Calculated properties

Calculations on the (100) facet of CrNaO7P2 (C2, No. 5) with r2SCAN+U yield a surface energy of 0.85 J/m2.
Calculations on the (123) facet of CdF4Sr (I4_1/a, No. 88) with r2SCAN yield a surface energy of 0.51 J/m2.
Calculations on the (01-12) surface of geikielite (MgTiO3) (R-3) with r2SCAN+rVV10 yield a surface energy of 1.54 J/m2.
Calculations on the (100) facet of CdH2O4Sn (Cm, No. 8) with r2SCAN (remark: may be polar) yield a surface energy of 0.60 J/m2.
Calculations on the (01-12) facet of Cu5Ge (R32, No. 155) with PBEsol yield a surface energy of 1.55 J/m2.
With r2SCAN, we obtain for the (121) facet of CN3Ti4 (P2/c, No. 13) (outermost layer CN3Ti4, subsurface CN3Ti4) a surface energy of 1.61 J/m2.
Calculations on the (10-14) facet of Ba4CaS5 (R-3m, No. 166) (outermost layer half a plane of CaS, subsurface Ba) with r2SCAN+rVV10 yield a surface energy of 0.77 J/m2.
With r2SCAN+rVV10, we obtain for the (310) facet of S3Sn4Te (Pm-3m, No. 221) (remark: perhaps lowered by a distortion) a surface energy of 0.18 J/m2.
Calculations on the (101) facet of La2O2Sb (I4/mmm, No. 139) (7.7 Å thick film) with PBEsol (remark: doubtful: the cells may differ in a second way, such as a distortion that only some of them made, so their differences needn't come from the stated change) yield a surface energy of 0.74 J/m2.
Calculations on the (100) surface of tetragonal BaO2 (I4/mmm) (3.8 Å film) with PET-OMat-S (machine-learned potential) yield a surface energy of 0.59 J/m2.
Calculations on the (110) facet of Ag3AsSe4 (Pmn2_1, No. 31) with r2SCAN yield a surface energy of 0.20 J/m2.
With r2SCAN, we obtain for the (010) facet of HO8P2RbZn2 (P-1, No. 2) (outermost layer O, subsurface ZnO) a surface energy of 0.50 J/m2.
With r2SCAN, we obtain for the (30-1) facet of Cd2SeTe3Zn2 (C2, No. 5) a surface energy of 0.30 J/m2.
Calculations on the (11-1) surface of Y2O2(O2) (C2/m) (ending in O over O and Y) with r2SCAN yield a surface energy of 0.99 J/m2.
With r2SCAN, we obtain for the (101) facet of InMg3Pd4 (I4/mmm, No. 139) (outermost layer half a plane of Mg, subsurface Pd, Mg, Pd and In) a surface energy of 1.31 J/m2.
Calculations on the (101) facet of As3Mg2PSn2 (C2, No. 5) with r2SCAN+rVV10 yield a surface energy of 0.83 J/m2.
With r2SCAN, we obtain for the (40-1) facet of Cu2Sn2Sr (C2/m, No. 12) (outermost layer Cu, subsurface SrSn2) a surface energy of 0.62 J/m2.
With r2SCAN, we obtain for the (110) surface of MgRuO4 (P2/c) (ending in 2 O (out of 3 O) over O (out of 3 O) and O) a surface energy of 0.85 J/m2.
With PBEsol, we obtain for the (110) facet of TiV5 (C2/m, No. 12) (14.5 Å thick film) a surface energy of 2.67 J/m2.
With r2SCAN, we obtain for the (110) facet of N4Ta2Y (Cmcm, No. 63) a surface energy of 1.71 J/m2.
Calculations on the (011) facet of Li8Te12Th3Zr (P2, No. 3) with r2SCAN (remark: perhaps lowered by a distortion) yield a surface energy of 0.30 J/m2.
Calculations on the (101) facet of Ga15NbO32Sn8 (P1, No. 1) with r2SCAN yield a surface energy of 0.57 J/m2.
With r2SCAN, we obtain for the (01-15) facet of GeOSi6SnY (R-3m, No. 166) a surface energy of 1.22 J/m2.
Calculations on the (100) surface of Cs3BiSe3 (P213) with r2SCAN+rVV10 yield a surface energy of 0.24 J/m2.